DFT results

Calculations on tetragonal Al2NOSc4Zr2 (#139) with HSE yield a unit-cell volume of 339.0 Å³ and a number of atoms in the cell of 20. With r²SCAN, we obtain for monoclinic AgAu3Pd6Sb2 (#8) (remark: doubtful: it relaxed to a cell whose proportions differ from the given one's by over 8%) a volume of the conventional unit cell (24 atoms) of 405.6 Å³ and a volume per atom of 16.90 Å³. With r²SCAN, we obtain for monoclinic ordered SrSnZn0.5Cd0.5Sb2 (#8) a volume of the conventional unit cell (20 atoms) of 613.3 Å³. With rev-vdW-DF2, we obtain for In2Se5 (C2/m) a volume of the unit cell (14 atoms) of 384.1 Å³.